Task: estimate the r2SCAN result for Nb1 O7 Y3 (C2221).
Answer: epitaxial strain on Si(001) (best simple match) 3.7 %